With r²SCAN, we obtain for GdCu2Zn3 [P6/mmm] a reflectance (450 nm) of 41 %, a reflectance (550 nm) of 60 %, a reflectance (633 nm) of 65 % and a reflectance (650 nm) of 65 %.